DFT results

We ran r²SCAN+rVV10 on elemental iodine (I) in Immm, No. 71 and found that its field gradient Vzz (I) is 97.1 ×10²¹ V/m², its field gradient's asymmetry (I) is 0.62, its quadrupole coupling size (I) is 1615 MHz and its highest NQR line (I) is 455 MHz.
When K$_3$Mn$_2$Br$_3$Cl$_4$ in Immm, No. 71 is calculated with r²SCAN+U+rVV10, the field gradient Vzz (Mn) is 1.51 ×10²¹ V/m², the field gradient's asymmetry (Mn) is 0.32, the quadrupole coupling size (Mn) is 12.0 MHz and the highest NQR line (Mn) is 3.54 MHz.